First-principles data

With r2SCAN+rVV10 with HSE06 band edges, we obtain for Pt3Sn (111) bonded to β-silicon nitride-type Si3N4 (10−10) an n-type Schottky barrier of 3.71 eV.
Calculations on Mo2N on Ga2AsSb(001) with r2SCAN with HSE06 band edges (remark: this method failed its lab check) yield an n-type Schottky barrier of 0.01 eV and a p-type Schottky barrier of 0.40 eV.
Calculations on In (101) bonded to Zr-terminated SrZrO3 (101) with r2SCAN+rVV10 with HSE06 band edges yield an n-type Schottky barrier of 1.54 eV.
Calculations on a film of Pt5Se4 (001) [P2_1/c] on Y2Si2O7 (010) [C2/m] with r2SCAN+rVV10 with HSE06 band edges (remark: this method failed a lab check: a barrier's change between two metals on one substrate) yield an n-type Schottky barrier of 4.18 eV and a p-type Schottky barrier of 2.43 eV.
With r2SCAN+rVV10 with HSE06 band edges, we obtain for Tl (0001) bonded to BaO-terminated BaZrO3 (001) an n-type Schottky barrier of 1.83 eV.
With HSE06, we obtain for S in place of Ge at the interface of NiGe(212) on Ge(001) (1.55×10¹⁴ per cm²) (remark: a nearly equal site gives another shift; an idealized interface; the same calculation in r2SCAN failed its lab check) an n-type SBH of 0.36 eV and a p-type SBH of 0.38 eV.
Calculations on the Ni2In3/InGaAs2 (001) interface with r2SCAN with HSE06 band edges (remark: this method failed its lab check) yield an n-type Schottky barrier of -0.01 eV and a p-type Schottky barrier of 0.53 eV.
Calculations on CaSi on GaN(0001) with r2SCAN with HSE06 band edges (remark: this method failed its lab check) yield an n-type Schottky barrier of 0.99 eV and a p-type Schottky barrier of 2.16 eV.
Calculations on the InP3/diamond (001) interface with r2SCAN with HSE06 band edges (remark: this method failed its lab check) yield an n-type Schottky barrier of 3.79 eV and a p-type Schottky barrier of 1.51 eV.
Calculations on a film of TiN (100) [Fm-3m] on YInO3 (10-10) [P6_3cm] with r2SCAN+rVV10 with HSE06 band edges (remark: this method failed a lab check: a barrier's change between two metals on one substrate) yield an n-type Schottky barrier of 0.0354 eV and a p-type Schottky barrier of 3.54 eV.
With r2SCAN with HSE06 band edges, we obtain for the VRh3/AlGaN2 (10-10) interface (remark: this method failed its lab check) an n-type Schottky barrier of 2.22 eV and a p-type Schottky barrier of 1.96 eV.
Calculations on P-3m1 Ni2In3(0001) on P63/mmc WSe2(0001) with r2SCAN+rVV10 with HSE06 band edges (remark: this method failed a lab check: a barrier's change between two metals on one substrate) yield an n-type Schottky barrier of 0.47 eV and a p-type Schottky barrier of 0.94 eV.